Crystal & Symmetry & Functional & Remark & Energy relative to the composition-weighted average of LaAuZn2In and LaAuZn2Ga in their I-4m2 forms [meV per atom] \\
\hline
La2Au2Zn4InGa & C222 & DFT-HSE06 & doubtful: the cell and its end members may not have kept one structure & 0.429 \\